First-principles data

rVV10 run on AsSe3S2F in P1 finished: mean distance from Se to its nearest neighbour = 2.261 Å